1. Zn0.125Cd0.875S0.1875Se0.5Te0.3125/CdS0.4375Se0.5625 on ZnTe(001): HSE06 with spin–orbit coupling conduction band offset of the second layer with respect to the first layer -0.144 eV, valence band offset of the first layer with respect to the second layer 0.510 eV, computed band gap E_g of the first layer 1.225 eV, computed band gap E_g of the second layer 1.591 eV
2. Cu2MoTe4 in I-42m, No. 121, holes in the valence band: r²SCAN with spin–orbit coupling (remark: The undoped crystal's own electrons and holes change the coefficient by 10 μV/K or more up to 10¹⁹ per cm³ at 600 K and up to 10²⁰ at 900 K, and the second set's often at heavier doping and lower temperature too. Those values hang on the gap, and on giving electrons and holes the same relaxation time. r2SCAN usually makes a gap too narrow. HSE06 gives these bands a gap of 0.71 eV) Seebeck coefficient at room temperature and a carrier concentration of 1e+18 cm⁻³ 468 uV/K, Seebeck coefficient at room temperature and a carrier concentration of 1e+19 cm⁻³ 276 uV/K, Seebeck coefficient at room temperature and a carrier concentration of 1e+20 cm⁻³ 123 uV/K, Seebeck coefficient at room temperature and a carrier concentration of 1e+21 cm⁻³ 42 uV/K
3. AlGa2Te3 in C2/m, No. 12: r²SCAN+rVV10 ΔH_f -0.43 eV/atom
4. CaGa4Pt3 in P4/mmm, No. 123: DFT-r2SCAN ω_p 5.93 eV, root-mean-square Fermi velocity 7.74 ×10⁵ m/s, λ × ρ_0 11.3 ×10⁻¹⁶ Ω m², smallest intraband plasma frequency 5.08 eV, Drude plasma energy (maximum over directions) 6.32 eV, best-axis ρλ 9.95 ×10⁻¹⁶ Ω m²
5. TlTiHF6 in P1: r²SCAN shifted to the HSE06 gap refractive index in the long-wavelength limit 1.64, ε_inf 2.68, index of refraction at 589 nm 1.66, birefringence in the long-wavelength limit 0.070, birefringence Δn at 589 nm 0.075, reciprocal dispersive power 37
6. ScMgRu in Cmcm: DFT-r2SCAN unscreened free-carrier plasma energy ħω_p 4.32 eV, smallest eigenvalue of the unscreened plasma frequency tensor 3.73 eV, lowest plasmon energy 11.33 eV, total solar absorptance of an opaque surface 44 %, visible transmittance T_vis at a film thickness of 10 nm 26 %, bandwidth of hyperbolic dispersion 0.00 eV
7. Ca3RhIn3Sn2 in P-62m: DFT-r2SCAN elastic constant C11 93.2 GPa, elastic constant C12 40.1 GPa, elastic constant C13 40.3 GPa, elastic constant C33 86.1 GPa, elastic constant C44 43.1 GPa
8. HfN6Zr5 (131) surface in C2/m, No. 12, top layer HfN6Zr5, then HfN6Zr5: DFT-r2SCAN mean tensile surface stress (τ_11 + τ_22)/2 4.1 N/m
9. hexagonal MnNiGe in P63/mmc: DFT-r2SCAN mean Bader atomic volume of manganese 10.9 Å³, mean Bader atomic volume of nickel 12.8 Å³, mean Bader atomic volume of germanium 15.6 Å³
10. Ga8La3Pt3 in C2/m, No. 12: DFT-r2SCAN volume-normalised absorption cross-section of a small spherical particle in water over 400–700 nm 14 μm²/μm³, volume-normalised absorption cross-section of a small spherical particle in water over 700–1350 nm 4.1 μm²/μm³
11. GaTe3Y in Ama2, No. 40, CB electrons: r²SCAN with spin–orbit coupling (remark: The undoped crystal's own electrons and holes change the coefficient by 10 μV/K or more up to 10¹⁸ per cm³ at 600 K and up to 10¹⁹ at 900 K, and the second set's often at heavier doping and lower temperature too. Those values hang on the gap, and on giving electrons and holes the same relaxation time. r2SCAN usually makes a gap too narrow. HSE06 gives these bands a gap of 0.84 eV) Seebeck coefficient at 600 K and a carrier concentration of 1e+18 cm⁻³ -432 uV/K, Seebeck coefficient at 600 K and a carrier concentration of 1e+19 cm⁻³ -263 uV/K, Seebeck coefficient at 600 K and a carrier concentration of 1e+20 cm⁻³ -122 uV/K, Seebeck coefficient at 600 K and a carrier concentration of 1e+21 cm⁻³ -58 uV/K
12. B2BeMgO7Si in R3, No. 146: DFT-r2SCAN ΔH_f -2.79 eV/atom
13. rock-salt CZr in Fm-3m, No. 225: DFT-HSE06 computed E_g 0.00 eV
14. Cu3NbS3Se (10-11) surface in R3m, No. 160, top layer half a layer of Cu, then Se, from the bulk band edges: DFT-HSE06 surface electron affinity χ 2.73 eV
15. TiCo2Ir in P4/mmm: DFT-r2SCAN volume per atom 12.8 A^3/atom
16. BaLa2O7Sc2 in P42/mnm, No. 136: DFT-r2SCAN convex hull distance ΔE_hull 0.0 meV atom⁻¹, cohesive energy of the solid 6.84 eV/atom, ρ_calc 5.85 g/cc
17. Ag6F12Ra in R-3m, No. 166: DFT-r2SCAN electric field gradient (EFG) V_zz at silver nuclei -5.40 ×10²¹ V/m², EFG asymmetry parameter η at the Ag site 0.74, electric field gradient (EFG) V_zz at radium nuclei 19.7 ×10²¹ V/m², EFG asymmetry parameter η at the Ra site 0.01
18. TiN(001)/ZnWO4(010): r²SCAN+rVV10 separation between the metal and substrate slabs 2.19 Å
19. BiCa2Pt2 in C2/c, No. 15: DFT-r2SCAN absorptive part of the interband relative permittivity at 0.5 eV 32, absorptive part of the interband relative permittivity at 0.75 eV 19, absorptive part of the interband relative permittivity at 1 eV 21, absorptive part of the interband relative permittivity at 1.25 eV 17, absorptive part of the interband relative permittivity at 1.5 eV 16, absorptive part of the interband relative permittivity at 2 eV 16
20. tetragonal Ti5Si4(001)/WC-type MoP(10-10) junction: r²SCAN+rVV10 work of separation W_sep 3.20 J/m², minimum atom–atom distance between film and substrate 2.23 Å, CPD -0.99 eV
21. MnO6PaRa2 in I4/mmm, No. 139: r²SCAN+U energy separation to the next valence band of the same spin 0.89 eV
22. C2MnNiY in I-4m2, No. 119: DFT-r2SCAN absorptive part of the interband relative permittivity at 3 eV 8.2, absorptive part of the interband relative permittivity at 5 eV 9.1
23. C14H17N3 in P-1, No. 2: r²SCAN+rVV10 convex hull distance ΔE_hull 166 meV atom⁻¹, cohesive energy of the solid 4.80 eV/atom, ρ_calc 1.21 g/cc
24. ScInS2 in P63/mmc, -1% biaxial strain in the (10-10) plane: DD-r²SCANH+SOC computed minimum direct energy gap 2.147 eV